Calculated properties

- BaMn4FeGe2Sb (P4/mmm): r2SCAN (remark: the magnetic order is undecided) magnetic moment 0.00 μB/formula unit